Simulation summary

## Sr2InPuO6 (space group P2_1/c)
r2SCAN results
average volume per atom: 14.6 Å³ per atom

## SrLiP (space group P-6m2)
optB86b-vdW results
average volume per atom: 22.2 Å³ per atom

## NaTi5Te10 (space group P-1)
r²SCAN+rVV10 results
average volume per atom: 29.1 Å³ per atom

## Sc6PdTe2 (space group P-62m)
r2SCAN results
average volume per atom: 22.2 Å³ per atom

## Ac7ZnGa3ThN12 (space group P-1)
r²SCAN+rVV10 results
average volume per atom: 16.6 Å³ per atom

## Ga2Al2N3As (space group P3m1), +2% isotropic strain within the (0001) plane
HSE06 results
average volume per atom: 13.6 Å³ per atom

## Ag4AuSn (space group C2)
BEEF-vdW results
average volume per atom: 19.5 Å³ per atom

## Hf2GaAl3 (space group R-3m)
r2SCAN results
average volume per atom: 16.9 Å³ per atom

## Cd4MgHgSe4Te2 (space group Pmm2), at 3 GPa
PET-OMat-S (machine-learned potential) results
average volume per atom: 29.7 Å³ per atom

## Ba4Mn2O7 (space group Cmce)
r²SCAN+U results
average volume per atom: 16.3 Å³ per atom

## Cs2KRbMg2Cd2Sb4 (space group Fmm2), ε_[100] = -1.2%, uniaxial
PET-OMAD-S (machine-learned potential) results
average volume per atom: 33.6 Å³ per atom

## LiSrGe2 (space group Pnma)
r2SCAN results
average volume per atom: 23.1 Å³ per atom